## Pd2TeSeO6 (Cm, monoclinic)
vdW-DF3-opt1 results
unit-cell volume (Z = 2): 279.0 Å³

## Ni3Pd (P-6m2)
MACE-MPA-0 (machine-learned potential) results
unit-cell volume: 48.91 Å³
number of formula units Z: 1
volume per atom: 12.23 Å³

## Cs2RbMn2Br7 (I4/mmm, tetragonal)
r2SCAN+U+rVV10 results
unit-cell volume (24 atoms): 806.6 Å³
volume per atom: 33.61 Å³

## FeV2S4 (C2/m, monoclinic)
DFT-r2SCAN results
unit-cell volume: 233.0 Å³
number of formula units Z: 2

## Sr2HfSnO6 (P4/mmm)
DFT-PBE results
unit-cell volume: 141.9 Å³
number of formula units Z: 1
volume per atom: 14.19 Å³

## Pr3FeGeSi (Pnma, orthorhombic)
DFT-PBE results
unit-cell volume: 600.0 Å³
number of atoms in the cell: 24
volume per atom: 25.00 Å³

## KGaSe2 (C2/c, monoclinic)
PET-OMAD-S (machine-learned potential) results
unit-cell volume (Z = 4): 464.6 Å³
volume per atom: 29.03 Å³

## Ge3SiS8 (P-4, tetragonal)
optB86b-vdW results
unit-cell volume: 276.7 Å³
number of formula units Z: 1
volume per atom: 23.06 Å³

## CuZnInSe3 (Cm, monoclinic)
DFT-PBEsol results
unit-cell volume (Z = 2): 282.8 Å³

## LiRuS3 (R-3, rhombohedral)
DFT-PBEsol results
unit-cell volume (hexagonal axes): 494.3 Å³
number of atoms in the cell: 30

## Al2NbRu3 (P4/mmm, tetragonal)
DFT-PBEsol results
unit-cell volume (Z = 1): 84.09 Å³

## Mg3HgGe2Se8 (C2)
DFT-PBE results
unit-cell volume: 763.3 Å³
number of formula units Z: 2